Calculated properties

| formula | space group | system | functional | remark | static permittivity |
|---|---|---|---|---|---|
| YB3O6 | C2 | - | DFT-PBEsol | - | 5.9 |
| KBaP | P63/mmc | - | r2SCAN+rVV10 | - | 20.7 |
| Cs2PoS2 | Immm | - | DFT-r2SCAN | - | 48.0 |
| HfSiC2 | P63mc | biaxially strained by +1.6% in the (0001) plane | DFT-PBEsol | doubtful | 18.9 |
| sulvanite-type copper vanadium telluride | - | - | DFT-r2SCAN | - | 10.9 |
| TlLaTe2 | R-3m | - | r2SCAN+rVV10 | - | 18.7 |
| elpasolite Cs2KAlF6 | - | - | DFT-r2SCAN | - | 6.3 |
| K3ScSi2O7 | P63/mmc | - | DFT-r2SCAN | - | 8.5 |
| KGeIO6 | P312 | - | DFT-r2SCAN | - | 6.9 |
| Pb2HgO2F2 | C2/m | - | r2SCAN+rVV10 | - | 26.9 |
| RbAlSi2Te6 | P1 | - | r2SCAN+rVV10 | - | 9.6 |
| Cu3TeS3Cl | R3m | biaxially strained by +3% in the (0001) plane | DFT-PBEsol | doubtful | 14.4 |
| Be7SiN6 | P31m | - | DFT-r2SCAN | - | 13.0 |
| SbAsO3 | Pc | - | HSE06+D3 | - | 13.3 |
| lithium aluminum tetrafluoride (LiAlF4) | C2/c | - | DFT-r2SCAN | - | 5.1 |
| cuprous aluminum tetrabromide (CuAlBr4) | P-42c | - | DFT-r2SCAN | - | 4.9 |